Computed values

formula  space group  system  method  remark  result
ordered CaNi2As0.5P1.5  P-4m2, #115  -  r2SCAN meta-GGA  -  width of hyperbolic range 0.00 eV; mean interband ε2 from 800 to 2500 nm 32
Pd8Sb2S  C2/m, #12  -  r2SCAN meta-GGA  -  quadrupole coupling size (S) 2.46 MHz; highest NQR line (S) 1.25 MHz
ordered SiTe0.5Se1.5  Cm, #8  -  r²SCAN+rVV10  -  hole mass (at 17° from c) 1.1 m_e; hole mass (along b) 1.2 m_e; hole mass (at 17° from the normal to the bc plane) 3.2 m_e
RbGaCl3  P21/c  -  r²SCAN+rVV10 shifted to the HSE06 gap  -  refractive index at long wavelengths 1.68; electronic permittivity 2.82; refractive index at 589 nm 1.71; birefringence at long wavelengths 0.010; birefringence at 589 nm 0.009; Abbe number 33
W2AlLiSi3N8  P21/m, #11  -  HSE06 hybrid DFT  -  calculated band gap 2.66 eV
La4SiO8  Pnma, #62  C atom occupying an O lattice site, Wyckoff 4c, x = 0.34, y = 0.25, z = 0.76  r²SCAN with HSE06 band edges  further charges may be stable  emission width at 300 K (electron capture at charge +3) 0.76 eV
Ca2MgZn4In3  P-4m2  -  r2SCAN meta-GGA  -  permittivity at 633 nm (ε1) 0.46; permittivity at 633 nm (ε2) 21
Tc2CaO8  P-3m1, #164  -  r²SCAN+rVV10  -  mean Bader basin volume (Ca) 12.3 Å³; mean Bader basin volume (Tc) 10.6 Å³; mean Bader basin volume (O) 16.9 Å³